First-principles data

Ti3Mo in No. 65
functional: EAM (force field)
min. optical phonon freq. at Γ (imag. as negative): 113.0 cm^-1

Ca6SnO8 in Fm-3m
functional: HSE06 hybrid DFT
electronic dielectric constant: 3.18
refractive index: 1.78
birefringence: 0.000
normal-incidence reflectivity from ε_∞: 0.079
electronic polarizability α_e: 21.7 Å³ per formula unit

BaGaAlSe4 in No. 125
functional: r²SCAN+rVV10
root-mean-square displacement of Ba along one axis at 298 K: 0.122 Å
root-mean-square displacement of Ga along one axis at 298 K: 0.109 Å
root-mean-square displacement of Al along one axis at 298 K: 0.106 Å
root-mean-square displacement of Se along one axis at 298 K: 0.110 Å

Cr5Si3 in I4/mcm
functional: PBE0
Cr spin magnetic moment m_s: 3.20 μ_B
Si spin magnetic moment m_s: 0.02 μ_B

Mg12PdIn3 in No. 123
functional: r2SCAN meta-GGA
free-carrier plasma energy without interband screening: 6.39 eV
smallest principal Drude plasma energy ħω_p: 5.89 eV
lowest volume plasmon energy E_p: 11.62 eV
plasmonic figure of merit −ε′/ε″ at 633 nm: 1.9
solar-weighted absorptance of an optically thick sample: 17 %
visible light transmission (VLT) through a 10 nm film: 22 %

Y4BiTe3 in R-3m
functional: r²SCAN+D4, from the optical spectrum
free-carrier plasma energy: 4.47 eV

Ga27As26N in No. 1, antisite N on the Ga sublattice, on the 1a site, fractional coordinates 0.26, 0.52, 0.93
functional: r²SCAN with HSE06 band edges
remark: further charges may be stable
(1+/0) CTL above the VBM: 0.21 eV
(1+/0) CTL below the CBM: 0.86 eV
(0/1−) CTL above the VBM: 0.96 eV
(0/1−) CTL below the CBM: 0.11 eV
(1−/2−) CTL above the VBM: 0.97 eV
(1−/2−) CTL below the CBM: 0.10 eV

alpha-LaB3O6
functional: r2SCAN meta-GGA
K/G: 2.27
longitudinal elastic wave velocity (v_l): 6.96 km s⁻¹
transverse wave speed c_T: 3.66 km s⁻¹
average acoustic velocity: 4.10 km s⁻¹
θ_Debye: 556 K
minimum phonon thermal conductivity: 1.7 W m-1 K-1

Al4C2SeS in No. 82
functional: PBEsol, with HSE06's band energies
hole transport relaxation time τ_h: 35 fs
mobility of holes in the c direction for tetragonal, trigonal or hexagonal symmetry: 59 cm2/V·s
mobility of holes along the most favourable axis, computed using full matrix elements: 73 cm2/V·s
abs(S) at n_h = 10¹⁸ cm⁻³ (same model): 510 μV/K
hole density-of-states effective mass (HSE06 bands): 1.15 mₑ
μ_e ⊥ c (tetragonal, trigonal or hexagonal): 580 cm2/V·s

Al5C3N in No. 186, C vacancy defect, Wyckoff position 2b at (1/3, 2/3, 0.98)
functional: r²SCAN with HSE06 band edges
remark: further charges may be stable
number of unpaired electrons in the +2 charge state: 0.00
number of unpaired electrons in the +1 charge state: 1
number of unpaired electrons in the 0 charge state: 0.00

Y2Co3Ru in No. 166
functional: r2SCAN meta-GGA
mean net atomic charge of Y from Bader analysis: 1.50 e
mean net atomic charge of Co from Bader analysis: -0.60 e
mean net atomic charge of Ru from Bader analysis: -1.21 e

γ′-TaCo3
functional: PBEsol+DMFT
largest long-lived d-shell local moment in the paramagnetic state: 0.218 μ_B
max. instantaneous d moment: 1.439 μ_B
mass enhancement m*/m: 1.488

Cs4CaU3O12 in No. 229
functional: r²SCAN + spin-orbit coupling
r2SCAN E_g w/ SOC: 1.56 eV

PbCdSe2 in No. 160, keeping the HgCdSe2 lattice
functional: DFT (PBEsol)
remark: without LO-TO splitting
highest Γ-point phonon frequency: 229 cm^-1

K2Y2ZrSe6 in No. 12
functional: r²SCAN+rVV10
K/G: 1.54
longitudinal elastic wave velocity (v_l): 3.93 km s⁻¹
transverse wave speed c_T: 2.32 km s⁻¹
average acoustic velocity: 2.57 km s⁻¹
θ_Debye: 247 K
minimum phonon thermal conductivity: 0.50 W m-1 K-1

Cs2Al2As2O7(010) surface in No. 44, AlO-terminated, with As beneath, from the bulk band edges
functional: r2SCAN meta-GGA
surface electron affinity (EA): 2.3 eV

Ba0.5Sr0.5Sn0.5Ge0.5O3–Ba0.5Sr0.5TiO3 heterointerface on a (001) Ba0.5Sr0.5Sn0.5Ge0.5O3 substrate
functional: a dielectric-dependent hybrid + spin-orbit coupling
ΔE_v (first layer relative to the second layer): -0.526 eV
theoretical bandgap of the first layer: 2.72 eV
theoretical bandgap of the second layer: 3.25 eV

C14H20CoN18S2 in No. 2
functional: r²SCAN+rVV10
theoretical smallest direct band-gap energy E_g,dir: 1.43 eV

Co (0001)/HfO2 (−111) (baddeleyite type)
functional: r²SCAN+rVV10
equilibrium interfacial distance d_0: 1.47 Å

Al3Si4Sb3 in No. 1
functional: r²SCAN+rVV10
crystal density: 3.61 g/cc
ΔE vs. competing phases: 44 meV/atom
cohesive energy: 3.99 eV per atom

AsCl5 in Pmmn
functional: rev-vdW-DF2
heat of formation: -0.6 eV per atom

La2AuGa4Al3 in P-4m2
functional: r2SCAN meta-GGA
electric field gradient V_zz at La: 2.88 ×10²¹ V/m²
quadrupole asymmetry parameter for lanthanum: 0.47
La quadrupolar coupling magnitude: 14.3 MHz
highest nuclear quadrupole resonance frequency of lanthanum: 3.00 MHz

LaYPd5Ga2 in No. 123
functional: r2SCAN meta-GGA
shortest Pd–Ga bond length: 2.47 Å
shortest La–Pd bond length: 3.00 Å
closest Pd–Pd contact distance: 3.00 Å
shortest Y–Ga bond length: 3.25 Å

LiNdTi2O6 in No. 26
functional: r2SCAN meta-GGA
average volume per atom: 11 Å^3/atom